First-principles data

PbHgPaBr6 [No. 163] by r²SCAN+rVV10 -> energy above hull 92 meV/atom, cohesive energy 3.37 eV/atom, density 5.15 g/cm³, formation energy with spin-orbit coupling -1.154 eV/atom
K2(OH)Cl [P21/m] by r²SCAN -> energy above hull 8 meV/atom, cohesive energy 3.39 eV/atom, density 2.07 g/cm³
CsCuS [No. 62] by r²SCAN+rVV10 -> energy above hull 0.0 meV/atom, cohesive energy 3.55 eV/atom, density 3.87 g/cm³
CsLaGe2Br8 [No. 2] by r²SCAN+rVV10 -> energy above hull 104 meV/atom, cohesive energy 3.40 eV/atom, density 3.94 g/cm³
Sr2CdUS5 [Cmc21] by r²SCAN+rVV10 -> energy above hull 31 meV/atom, cohesive energy 4.83 eV/atom, density 5.16 g/cm³
Rb4Mn3F10 [No. 139] by r²SCAN+U -> energy above hull 0.0 meV/atom, density 4.17 g/cm³
C4N4Te [P212121] by r²SCAN+rVV10 -> energy above hull 544 meV/atom, cohesive energy 5.31 eV/atom, density 2.71 g/cm³, formation energy with spin-orbit coupling 0.526 eV/atom
C14H18N4O2 [No. 2] by r²SCAN+rVV10 -> energy above hull 245 meV/atom, cohesive energy 4.70 eV/atom, density 1.39 g/cm³
Cs2Pb2SeS2 [C2/m] by r²SCAN+rVV10 -> energy above hull 25 meV/atom, cohesive energy 3.33 eV/atom, density 5.61 g/cm³, formation energy with spin-orbit coupling -0.912 eV/atom
ludwigite-type Cu2FeO2(BO3) by r²SCAN+U -> energy above hull 32 meV/atom, density 5.12 g/cm³
Cs3TlCe2Se6 [No. 12] by r²SCAN+rVV10 -> energy above hull 30 meV/atom, cohesive energy 4.07 eV/atom, density 5.43 g/cm³, formation energy with spin-orbit coupling -1.593 eV/atom
Y2AgAuO4 [P-6m2] by r²SCAN -> energy above hull 51 meV/atom, cohesive energy 5.70 eV/atom, density 6.88 g/cm³, formation energy with spin-orbit coupling -2.457 eV/atom
C13H22O2 [No. 4] by r²SCAN+rVV10 -> energy above hull 109 meV/atom, cohesive energy 4.47 eV/atom, density 1.24 g/cm³
Y3NTe3 [No. 14] by r²SCAN+rVV10 -> energy above hull 0.0 meV/atom, cohesive energy 5.41 eV/atom, density 5.60 g/cm³, formation energy with spin-orbit coupling -1.783 eV/atom
Cs2LiMnO4 [Cmc21] by r²SCAN+U -> energy above hull 0.0 meV/atom, density 4.39 g/cm³
LiTl3Te2S6 [C2/m] by r²SCAN -> energy above hull 55 meV/atom, cohesive energy 2.87 eV/atom, density 6.01 g/cm³, formation energy with spin-orbit coupling -0.316 eV/atom
Cu3MgScSe4 [P-43m] by r²SCAN -> energy above hull 96 meV/atom, cohesive energy 3.92 eV/atom, density 4.86 g/cm³
HoYNBr3 [No. 12] by r²SCAN+rVV10 (remark: 4f levels left out) -> energy above hull 3 meV/atom, density 5.56 g/cm³
NaZrVO5 [No. 15] by r²SCAN -> energy above hull 31 meV/atom, cohesive energy 6.14 eV/atom, density 3.65 g/cm³
BaSrAuN [Cmcm] by r²SCAN+rVV10 -> energy above hull 0.0 meV/atom, cohesive energy 3.96 eV/atom, density 7.26 g/cm³, formation energy with spin-orbit coupling -0.743 eV/atom
KCuAu2S2 [No. 12] by r²SCAN+rVV10 -> energy above hull 34 meV/atom, cohesive energy 3.64 eV/atom, density 6.44 g/cm³, formation energy with spin-orbit coupling -0.488 eV/atom
calcium ferrite-type CaAl2O4 [Pnma] by r²SCAN -> energy above hull 32 meV/atom, cohesive energy 6.24 eV/atom, density 3.99 g/cm³; vs measured: CaAl2O4 (P21/c): density = 2.98 g/cm³ (printed as relative density)
KNa2RhF6 [No. 14] by r²SCAN -> energy above hull 43 meV/atom, cohesive energy 3.94 eV/atom, density 3.49 g/cm³
Sr3VSi2O8 [P-3m1] by r²SCAN+U -> energy above hull 4 meV/atom, density 4.57 g/cm³
Cu2NiV3(PO4)6 [P1] by r²SCAN+U -> energy above hull 52 meV/atom, density 3.56 g/cm³
Rb3Na2ReO6 [C2/m] by r²SCAN -> energy above hull 37 meV/atom, cohesive energy 4.21 eV/atom, density 4.59 g/cm³, formation energy with spin-orbit coupling -1.788 eV/atom
SrGa2Te4 [I4/m] by r²SCAN+rVV10 -> energy above hull 83 meV/atom, cohesive energy 3.37 eV/atom, density 5.21 g/cm³, formation energy with spin-orbit coupling -0.786 eV/atom
AcMgPuO6 [No. 149] by r²SCAN -> energy above hull 4 meV/atom, cohesive energy 5.78 eV/atom, density 7.26 g/cm³, formation energy with spin-orbit coupling -3.014 eV/atom
BaCa2VF8 [No. 10] by r²SCAN+U -> energy above hull 100 meV/atom, density 3.99 g/cm³
LiAg2CuCl4 [No. 31] by r²SCAN -> energy above hull 39 meV/atom, cohesive energy 3.00 eV/atom, density 3.88 g/cm³
GaCrF5 [No. 71] by r²SCAN+U -> energy above hull 60 meV/atom, density 4.00 g/cm³
Ba3F8 [Cm] by r²SCAN -> energy above hull 74 meV/atom, cohesive energy 4.55 eV/atom, density 4.83 g/cm³